formula  symmetry  method  Tc obtained from the isotropic Eliashberg equations with the r²SCAN functional [K]
Hf3Si2  P4/mbm  isotropic Eliashberg theory in r²SCAN  0.3
NdRhGe3  I4mm  isotropic Eliashberg theory in r²SCAN  0.4